{"compound": "intermetallic Co4RhPt3", "space_group": "P4/mmm, tetragonal", "method": "r2SCAN", "unit cell volume (Z = 1) [Å³]": 105.8}
{"compound": "intermetallic Mn2CoZn", "space_group": "P42/mnm, tetragonal", "method": "r2SCAN", "conventional cell volume (Z = 4) [Å³]": 206.9}